Calculated properties

formula; symmetry; method; result
sodium chromium vanadium selenide Na3Cr3VSe8; R-3m, rhombohedral; DFT-r2SCAN; "field gradient Vzz (Na) -0.35 ×10²¹ V/m²; field gradient's asymmetry (Na) 0.63; quadrupole coupling size (Na) 0.887 MHz; highest NQR line (Na) 0.472 MHz; field gradient Vzz (Cr) 0.29 ×10²¹ V/m²; field gradient's asymmetry (Cr) 0.48"
strontium silver phosphide SrAgP; P6_3/mmc, hexagonal; DFT-r2SCAN; "field gradient Vzz (Sr) -0.62 ×10²¹ V/m²; field gradient's asymmetry (Sr) 0.00; quadrupole coupling size (Sr) 4.61 MHz; highest NQR line (Sr) 0.768 MHz; field gradient Vzz (Ag) 22.5 ×10²¹ V/m²; field gradient's asymmetry (Ag) 0.00"